Calculated properties

bodieite (Bi$_2$(SO$_4$)(TeO$_3$)$_2$), small hole polaron; r2SCAN; polaron self-trapping energy 0.50 eV; level position above the VBM 1.32 eV; distortion energy E$_{dist}$ 0.82 eV